Calculated properties

formula; symmetry; theory; result
barium strontium zinc oxide BaSrZn4O6; C2/m; PET-OMat-S (machine-learned potential); "unit-cell volume (24 atoms) 361.3 Å³; volume per atom 15.05 Å³"
NbMo2CN2; Amm2; DFT-r2SCAN; "cell volume 124.8 Å³; number of atoms in the cell 12"